Computed values

Mn3GeI8 in No. 166 was studied in r²SCAN+U+rVV10, where its TCW equals -2.0 K.
CrTa2O5N in P1 was studied in r²SCAN+U, where its TCW equals -17 K.
Within DFT (r2SCAN), BaAgF6 in P-1 is found to have a TCW of -15 K.
Within r²SCAN+U, the sodium indium molybdenum fluoride Na2InMoF8 in No. 65 is found to have a TCW of 0.43 K.